First-principles data

Q: What does GFN1-xTB (tight binding) give for W2MoHfS8 (space group P3m1) (remark: doubtful: it relaxed to a cell whose proportions differ from the given one's by over 8%)?
A: The unit cell volume is 218.4 Å³ and the number of atoms in the cell is 12.

Task: estimate the DFT-LDA result for TiNH (space group P4/nmm).
Answer: unit cell volume 54.33 Å³ and number of atoms in the cell 6

Task: estimate the r2SCAN+U+rVV10 result for FeOCl (space group Pmmn, no. 59).
Answer: unit cell volume 98.46 Å³ and number of formula units Z 2

Q: What does DFT-LDA give for TaNb2Se6H3 (space group Cm)?
A: The unit cell volume (Z = 2) is 385.8 Å³.